## Ge2Po3 (No. 166)
r²SCAN, intrinsic part, bands filled at 300 K results
intrinsic spin Hall conductivity calculated with r²SCAN: 553 ħ/e S/cm
r²SCAN intrinsic SHC for a spin current polarized along its flow direction: 420 ħ/e S/cm

## BiPtSe (No. 198)
r²SCAN, intrinsic part, bands filled at 300 K results
intrinsic spin Hall conductivity calculated with r²SCAN: 283 ħ/e S/cm